DFT results

Q: What does r2SCAN+rVV10, harmonic give for Nb3Te4 (P63/m, No. 176) (element: Te)?
A: The upper-to-lower edge frequency ratio of the lowest phonon band gap (r2SCAN, 1 if no gap) is 1, the r2SCAN ZPE is 27.1 meV atom⁻¹, the entropy of lattice vibrations at 298 K at the r2SCAN level is 256.9 J/(mol K), the Te phonon band center from r2SCAN is 129 cm^-1, the r²SCAN average force constant of tellurium is 143 N/m and the RMS displacement of Te along one axis at 0 K (r2SCAN) is 0.0351 angstrom.

Task: estimate the r2SCAN, harmonic result for ReGaGe (I4mm, No. 107).
Answer: upper-to-lower edge frequency ratio of the lowest phonon band gap (r2SCAN, 1 if no gap) 1, highest frequency in the r²SCAN phonon dispersion 285 cm^-1, minimum optical phonon frequency at q = 0 (r2SCAN, imaginary given as negative) 162 cm^-1, harmonic heat capacity CV at 298 K (r2SCAN) 70.2 J/(mol K), Ge phonon band center from r2SCAN 199 cm^-1 and RMS displacement of Ge along one axis at 298 K (r2SCAN) 0.06 angstrom

Q: What does r2SCAN, harmonic give for Ca2ScNbO6 (R3, No. 146)?
A: The upper-to-lower edge frequency ratio of the lowest phonon band gap (r2SCAN, 1 if no gap) is 1.04, the r2SCAN ZPE is 63.5 meV atom⁻¹ and the entropy of lattice vibrations at 298 K at the r2SCAN level is 191 J/(mol K).

Q: What does r2SCAN, harmonic give for La2IO6Cl (P21212) (element: I)?
A: The upper-to-lower edge frequency ratio of the lowest phonon band gap (r2SCAN, 1 if no gap) is 1.13, the r2SCAN ZPE is 60.0 meV atom⁻¹, the entropy of lattice vibrations at 298 K at the r2SCAN level is 237 J/(mol K), the I phonon band center from r2SCAN is 278 cm^-1, the r²SCAN average force constant of iodine is 876 N/m and the RMS displacement of I along one axis at 0 K (r2SCAN) is 0.0294 angstrom.

Q: What does r2SCAN+rVV10, harmonic give for ordered PbBr0.5Cl1.5 (R3m, No. 160)?
A: The upper-to-lower edge frequency ratio of the lowest phonon band gap (r2SCAN, 1 if no gap) is 1, the r2SCAN ZPE is 18.6 meV atom⁻¹ and the entropy of lattice vibrations at 298 K at the r2SCAN level is 143.4 J/(mol K).

Q: What does r2SCAN, harmonic give for HfVGe (I4/mmm, No. 139) (element: Ge)?
A: The upper-to-lower edge frequency ratio of the lowest phonon band gap (r2SCAN, 1 if no gap) is 1, the r2SCAN ZPE is 35.8 meV atom⁻¹, the entropy of lattice vibrations at 298 K at the r2SCAN level is 89.4 J/(mol K), the harmonic heat capacity CV at 298 K (r2SCAN) is 69.0 J/(mol K), the Ge phonon band center from r2SCAN is 213 cm^-1 and the RMS displacement of Ge along one axis at 298 K (r2SCAN) is 0.059 angstrom.

Q: What does r2SCAN+rVV10, harmonic give for ThN2H2 (P21/m, No. 11)?
A: The upper-to-lower edge frequency ratio of the lowest phonon band gap (r2SCAN, 1 if no gap) is 1.12, the r2SCAN ZPE is 146.8 meV atom⁻¹ and the entropy of lattice vibrations at 298 K at the r2SCAN level is 82.0 J/(mol K).

Q: What does r2SCAN+rVV10, harmonic give for palladous chloride (PdCl2) (C2/m, No. 12)?
A: The upper-to-lower edge frequency ratio of the lowest phonon band gap (r2SCAN, 1 if no gap) is 1.33, the r2SCAN ZPE is 35.1 meV atom⁻¹ and the entropy of lattice vibrations at 298 K at the r2SCAN level is 101.7 J/(mol K).
In the lab, PdCl2 (orthorhombic, Pnnm) shows a standard entropy of 24.8 cal/(mol K) (298 K).

Task: estimate the r2SCAN+rVV10, harmonic result for NaSnP (R3m, No. 160).
Answer: upper-to-lower edge frequency ratio of the lowest phonon band gap (r2SCAN, 1 if no gap) 1.38, r2SCAN ZPE 30.3 meV atom⁻¹ and entropy of lattice vibrations at 298 K at the r2SCAN level 109.2 J/(mol K)

Q: What does r2SCAN+rVV10, harmonic give for indium selenide iodide (InSeI) (R3m, No. 160)?
A: The upper-to-lower edge frequency ratio of the lowest phonon band gap (r2SCAN, 1 if no gap) is 1.43, the r2SCAN ZPE is 20.8 meV atom⁻¹, the entropy of lattice vibrations at 298 K at the r2SCAN level is 140.4 J/(mol K) and the harmonic heat capacity CV at 298 K (r2SCAN) is 72.3 J/(mol K).

Q: What does harmonic phonons (r2SCAN, with PBE+U's Born charges) give for 1T-Li2NiO2?
A: The upper-to-lower edge frequency ratio of the lowest phonon band gap (r2SCAN, 1 if no gap) is 1, the highest frequency in the r²SCAN phonon dispersion is 728 cm^-1, the minimum optical phonon frequency at q = 0 (r2SCAN, imaginary given as negative) is 277 cm^-1 and the harmonic heat capacity CV at 298 K (r2SCAN) is 90.0 J/(mol K).

Task: estimate the r2SCAN, harmonic result for K3BaHTe2 (I4mm, No. 107) (element: Ba).
Answer: upper-to-lower edge frequency ratio of the lowest phonon band gap (r2SCAN, 1 if no gap) 3.77, r2SCAN ZPE 33.5 meV atom⁻¹, entropy of lattice vibrations at 298 K at the r2SCAN level 292.6 J/(mol K), harmonic heat capacity CV at 298 K (r2SCAN) 156.8 J/(mol K), Ba phonon band center from r2SCAN 70 cm^-1 and RMS displacement of Ba along one axis at 298 K (r2SCAN) 0.130 angstrom

Task: estimate the r2SCAN, harmonic result for ordered Rb0.5K0.5NbO3 (Cm, No. 8).
Answer: upper-to-lower edge frequency ratio of the lowest phonon band gap (r2SCAN, 1 if no gap) 1.05, r2SCAN ZPE 60.9 meV atom⁻¹ and entropy of lattice vibrations at 298 K at the r2SCAN level 104.5 J/(mol K)

Q: What does r2SCAN, harmonic give for LaAu2Si2 (I4/mmm, No. 139) (element: Au)?
A: The upper-to-lower edge frequency ratio of the lowest phonon band gap (r2SCAN, 1 if no gap) is 1.09, the r2SCAN ZPE is 29.0 meV atom⁻¹, the entropy of lattice vibrations at 298 K at the r2SCAN level is 193.5 J/(mol K), the Au phonon band center from r2SCAN is 69 cm^-1, the r²SCAN average force constant of gold is 70 N/m and the RMS displacement of Au along one axis at 0 K (r2SCAN) is 0.0372 angstrom.

Task: estimate the r2SCAN, harmonic result for Li3ZnAlS4 (P21, No. 4).
Answer: upper-to-lower edge frequency ratio of the lowest phonon band gap (r2SCAN, 1 if no gap) 1.04, r2SCAN ZPE 48.0 meV atom⁻¹ and entropy of lattice vibrations at 298 K at the r2SCAN level 224.1 J/(mol K)

Task: estimate the r2SCAN+D4, harmonic result for TeCl2F2 (P-421m, No. 113) (element: Cl).
Answer: upper-to-lower edge frequency ratio of the lowest phonon band gap (r2SCAN, 1 if no gap) 1.05, r2SCAN ZPE 36.0 meV atom⁻¹, entropy of lattice vibrations at 298 K at the r2SCAN level 182.5 J/(mol K), harmonic heat capacity CV at 298 K (r2SCAN) 113.0 J/(mol K), Cl phonon band center from r2SCAN 174 cm^-1 and RMS displacement of Cl along one axis at 298 K (r2SCAN) 0.228 angstrom

Q: What does r2SCAN, harmonic give for LiTlO2 (I41/amd, No. 141) (element: Li)?
A: The upper-to-lower edge frequency ratio of the lowest phonon band gap (r2SCAN, 1 if no gap) is 1, the r2SCAN ZPE is 44.1 meV atom⁻¹, the entropy of lattice vibrations at 298 K at the r2SCAN level is 117.2 J/(mol K), the Li phonon band center from r2SCAN is 225 cm^-1 and the r²SCAN average force constant of lithium is 25 N/m.

Q: What does r2SCAN+rVV10, harmonic give for chalcopyrite ZnSnAs2 (I-42d) (element: Sn)?
A: The upper-to-lower edge frequency ratio of the lowest phonon band gap (r2SCAN, 1 if no gap) is 1, the r2SCAN ZPE is 29.6 meV atom⁻¹, the entropy of lattice vibrations at 298 K at the r2SCAN level is 143.2 J/(mol K), the Sn phonon band center from r2SCAN is 137 cm^-1, the r²SCAN average force constant of tin is 170 N/m and the RMS displacement of Sn along one axis at 0 K (r2SCAN) is 0.0384 angstrom.
Experimentally, ZnSnAs2 (I-42d) has a standard entropy of 163.7 J/(mol K).

Q: What does r2SCAN, harmonic give for barium metaborate (BaB2O4) (P212121, No. 19)?
A: The upper-to-lower edge frequency ratio of the lowest phonon band gap (r2SCAN, 1 if no gap) is 1.05, the r2SCAN ZPE is 103.7 meV atom⁻¹ and the entropy of lattice vibrations at 298 K at the r2SCAN level is 128.1 J/(mol K).

Task: estimate the r2SCAN, harmonic result for KAu3S2 (P-3m1) (element: K).
Answer: upper-to-lower edge frequency ratio of the lowest phonon band gap (r2SCAN, 1 if no gap) 2.64, r2SCAN ZPE 24.8 meV atom⁻¹, entropy of lattice vibrations at 298 K at the r2SCAN level 288.0 J/(mol K), K phonon band center from r2SCAN 54 cm^-1, r²SCAN average force constant of potassium 7 N/m and RMS displacement of K along one axis at 0 K (r2SCAN) 0.0929 angstrom

Q: What does r2SCAN, harmonic give for wurtzite lanthanum mononitride (LaN)?
A: The upper-to-lower edge frequency ratio of the lowest phonon band gap (r2SCAN, 1 if no gap) is 1.27, the r2SCAN ZPE is 44.7 meV atom⁻¹ and the entropy of lattice vibrations at 298 K at the r2SCAN level is 56.8 J/(mol K).
In experiments on LaN (cubic, Fm-3m), the standard entropy is 60.5 J/(mol K) (298 K).

Task: estimate the r2SCAN, harmonic result for half-Heusler TaFeSb (F-43m) (element: Sb).
Answer: upper-to-lower edge frequency ratio of the lowest phonon band gap (r2SCAN, 1 if no gap) 1.14, r2SCAN ZPE 36.3 meV atom⁻¹, entropy of lattice vibrations at 298 K at the r2SCAN level 88.8 J/(mol K), harmonic heat capacity CV at 298 K (r2SCAN) 69.0 J/(mol K), Sb phonon band center from r2SCAN 174 cm^-1 and RMS displacement of Sb along one axis at 298 K (r2SCAN) 0.057 angstrom

Task: estimate the r2SCAN, harmonic result for LiSrN (P42/mmc).
Answer: upper-to-lower edge frequency ratio of the lowest phonon band gap (r2SCAN, 1 if no gap) 1.22, highest frequency in the r²SCAN phonon dispersion 647 cm^-1, lowest Γ-point optical phonon wavenumber from r2SCAN (negative values denote imaginary modes) 118 cm^-1, harmonic heat capacity CV at 298 K (r2SCAN) 62.1 J/(mol K), Sr phonon band center from r2SCAN 133 cm^-1 and RMS displacement of Sr along one axis at 298 K (r2SCAN) 0.09 angstrom

Task: estimate the r2SCAN+rVV10, harmonic result for osmium ditelluride (OsTe2) (Pnnm, No. 58) (element: Te).
Answer: upper-to-lower edge frequency ratio of the lowest phonon band gap (r2SCAN, 1 if no gap) 1, r2SCAN ZPE 29.8 meV atom⁻¹, entropy of lattice vibrations at 298 K at the r2SCAN level 99.9 J/(mol K), Te phonon band center from r2SCAN 164 cm^-1, r²SCAN average force constant of tellurium 218 N/m and RMS displacement of Te along one axis at 0 K (r2SCAN) 0.03 angstrom

Q: What does r2SCAN, harmonic give for YCu3Al4O12 (Im-3, No. 204)?
A: The upper-to-lower edge frequency ratio of the lowest phonon band gap (r2SCAN, 1 if no gap) is 1, the r2SCAN ZPE is 81.9 meV atom⁻¹ and the entropy of lattice vibrations at 298 K at the r2SCAN level is 266 J/(mol K).

Task: estimate the r2SCAN+rVV10, harmonic result for BaRh2Sb2 (I4/mmm, No. 139) (element: Sb).
Answer: upper-to-lower edge frequency ratio of the lowest phonon band gap (r2SCAN, 1 if no gap) 1, r2SCAN ZPE 24.3 meV atom⁻¹, entropy of lattice vibrations at 298 K at the r2SCAN level 203.0 J/(mol K), Sb phonon band center from r2SCAN 135 cm^-1, r²SCAN average force constant of antimony 159 N/m and RMS displacement of Sb along one axis at 0 K (r2SCAN) 0.0378 angstrom

Task: estimate the r2SCAN+rVV10, harmonic result for KBr2Cl (C2/m, No. 12).
Answer: upper-to-lower edge frequency ratio of the lowest phonon band gap (r2SCAN, 1 if no gap) 1.1, r2SCAN ZPE 19.7 meV atom⁻¹ and entropy of lattice vibrations at 298 K at the r2SCAN level 187.2 J/(mol K)

Q: What does r2SCAN, harmonic give for plumbous sulfate (PbSO4) (Cmcm, No. 63) (element: Pb)?
A: The upper-to-lower edge frequency ratio of the lowest phonon band gap (r2SCAN, 1 if no gap) is 1.78, the r2SCAN ZPE is 81.3 meV atom⁻¹, the entropy of lattice vibrations at 298 K at the r2SCAN level is 150.6 J/(mol K), the Pb phonon band center from r2SCAN is 70 cm^-1 and the r²SCAN average force constant of lead is 81 N/m.
When PbSO4 (anglesite, Pnma) is measured, the standard entropy is 148.57 J/(mol K) (298 K).

Q: What does r2SCAN, harmonic give for strontium perchlorate (Sr(ClO4)2) (C2/m, No. 12)?
A: The upper-to-lower edge frequency ratio of the lowest phonon band gap (r2SCAN, 1 if no gap) is 2.16, the r2SCAN ZPE is 90.8 meV atom⁻¹, the entropy of lattice vibrations at 298 K at the r2SCAN level is 232 J/(mol K) and the harmonic heat capacity CV at 298 K (r2SCAN) is 178 J/(mol K).
Experiment gives Sr(ClO4)2 (phase not stated) a standard entropy of 247.7 J/(mol K).